Within vdW-DF-cx, filled skutterudite CeFe4P12 (Im-3, #204) is found to have an isotropic shear modulus of 140 GPa, an isotropic Young's modulus of 330 GPa, an isotropic Poisson's ratio of 0.178, an elastic constant C11 of 375 GPa, an elastic constant C12 of 68.9 GPa and an elastic constant C13 of 68.9 GPa.
In the lab, NbSe3 (P21/m) shows a Young's modulus of 250 GPa (298 K, along chain axis, vibrating reed). Within PBEsol, niobium triselenide (P2_1/m, #11) is found to have an isotropic shear modulus of 21.8 GPa, an isotropic Young's modulus of 54.9 GPa, an isotropic Poisson's ratio of 0.257, an elastic constant C11 of 38.7 GPa, an elastic constant C12 of 13.6 GPa and an elastic constant C13 of 23.1 GPa.